First-principles data

MnO6Tb2Zn (space group P21/c) / r2SCAN+U / absolute value of eQV_zz/h at the manganese nucleus 10.8 MHz / highest Mn NQR frequency 3.19 MHz